{"compound": "Zr3NiRh2Zn3", "space_group": "P-62m", "method": "r2SCAN", "elastic constant C11 [GPa]": 196, "elastic constant C12 [GPa]": 121, "elastic constant C13 [GPa]": 136, "elastic constant C33 [GPa]": 173, "elastic constant C44 [GPa]": 66.5}
{"compound": "LaZn2Sn2", "space_group": "Cmcm", "method": "r2SCAN", "interband contribution to ε2 at 3 eV": 15, "interband contribution to ε2 at 5 eV": 6.3}